r2SCAN gives Zr2VIn3 [R-3m, rhombohedral] (same cell size and shape as Zr2VAl3) (remark: without LO-TO splitting) a highest zone-center phonon frequency of 420 cm⁻¹.

PBEsol predicts that InAl5P3Bi3 [P3m1] (remark: without LO-TO splitting) has a highest zone-center phonon frequency of 412 cm⁻¹.

HSE06 gives Ba6MgZnS8 [R32, rhombohedral] (remark: without LO-TO splitting) a highest zone-center phonon frequency of 443 cm⁻¹.

r2SCAN+U gives MnPtHfO6 [P42nm] (remark: without LO-TO splitting) a highest zone-center phonon frequency of 790 cm⁻¹.

r2SCAN gives Ca6Ge2O [Fm-3m, cubic] (remark: has imaginary modes; without LO-TO splitting) a highest zone-center phonon frequency of 359 cm⁻¹.

HSE06 gives In5Sn3 [P4/mmm, tetragonal] (remark: doubtful: it relaxed to a cell whose proportions differ from the given one's by over 8%; without LO-TO splitting) a highest zone-center phonon frequency of 112 cm⁻¹.

PET-OMat-S (machine-learned potential) predicts that Ag2Cu2TiS4 [I-42m] (remark: without LO-TO splitting) has a highest zone-center phonon frequency of 401 cm⁻¹.

r2SCAN+D3(BJ)-ATM gives K3LuNb2O8 [P-3m1, trigonal] (remark: without LO-TO splitting) a highest zone-center phonon frequency of 902 cm⁻¹.